Formula & Symmetry & Method & Result \\
\hline
As4Si3 & P-43m & DFT-PBEsol & conventional cell volume (Z = 1) 147.9 Å³; volume per atom 21.13 Å³ \\
Bi7In8P & Imm2 & PET-OMat-S (machine-learned potential) & unit cell volume 1300 Å³; number of atoms in the cell 32 \\
Cl32Li23Mn4Na & C2/m & r2SCAN+U & unit cell volume (120 atoms) 2209 Å³; volume per atom 18.41 Å³ \\
Cu2S3Zr & C2/m & DFT-HSE06 & unit cell volume 461.2 Å³; number of formula units Z 4 \\
TiSnWO7 & P21 & r2SCAN+rVV10 & conventional cell volume (Z = 8) 924.8 Å³ \\
LiAlSe2 (lithium aluminum selenide) & I-42d & DFT-r2SCAN & volume of the conventional unit cell 371.0 Å³; number of atoms in the cell 16 \\
Co3Ti & R-3m & PET-OMat-S (machine-learned potential) & unit cell volume (hexagonal axes) 413.5 Å³; number of formula units Z 9; volume per atom 11.49 Å³ \\
Ca2IrSi2 & Immm & DFT-r2SCAN & unit cell volume 197.4 Å³; number of formula units Z 2 \\